- AgCuHgSiS4 (space group I-4): PET-OMAD-S+D3(BJ) (machine-learned potential) atomic volume 19.5 A^3/atom
- Ac2MgCd3Al4 (space group C222, orthorhombic): GGA-PBEsol atomic volume 23.7 A^3/atom